DFT results

DFT (PBE) predicts that cubic Cs2NaAlF6 (Fm-3m, #225) has a net magnetic moment μ of 0.00 Bohr magnetons per atom.
r²SCAN+rVV10 predicts that Cu1 Rb1 S3 Zr1 (Cmcm, #63) has a net magnetic moment μ of 0.00 Bohr magnetons per atom.
HSE06 hybrid DFT predicts that strontium plumbate (SrPbO3) (R-3, #148) has a net magnetic moment μ of 0.00 Bohr magnetons per atom.
r²SCAN+rVV10 gives lead monoxide (PbO) (P6_3mc, #186) a net magnetic moment μ of 0.00 Bohr magnetons per atom.
r2SCAN meta-GGA predicts that Co2 O6 Re1 (P4_2/mnm, #136) has a net magnetic moment μ of 0.00 Bohr magnetons per atom.
r²SCANh gives Al1 C1 O1 Sc1 (R-3m, #166) a net magnetic moment μ of 0.00 Bohr magnetons per atom.
r²SCAN+rVV10 gives As1 Bi1 Cs1 K1 (P2_12_12_1, #19) a net magnetic moment μ of 0.00 Bohr magnetons per atom.
r2SCAN meta-GGA gives Ba3Fe2O6 (Cm) a net magnetic moment μ of 0.00 Bohr magnetons per atom.
DFT-LDA gives I2 S1 Y2 (P-3m1, #164) a net magnetic moment μ of 0.00 Bohr magnetons per atom.
r2SCAN meta-GGA gives Au1 Bi1 Ca1 Pd2 (P4/nmm, #129) a net magnetic moment μ of 0.00 Bohr magnetons per atom.
r2SCAN meta-GGA predicts that H5 Mg1 Na3 (P4/mbm, #127) has a net magnetic moment μ of 0.00 Bohr magnetons per atom.
r2SCAN meta-GGA gives Ti5W2B10C2 (R-3m) a net magnetic moment μ of 0.00 Bohr magnetons per atom.
r²SCAN+rVV10 predicts that AgZn2InTe4 (Pmn21) has a net magnetic moment μ of 0.00 Bohr magnetons per atom.
r²SCAN+D4 predicts that SbTeI (C2/m) has a net magnetic moment μ of 0.00 Bohr magnetons per atom.
r2SCAN meta-GGA gives NaCrF3 (Pnma) a net magnetic moment μ of 0.00 Bohr magnetons per atom.
r²SCAN+U predicts that Fe4 Li1 Ni1 O8 (C2/m, #12) has a net magnetic moment μ of 0.07 Bohr magnetons per atom.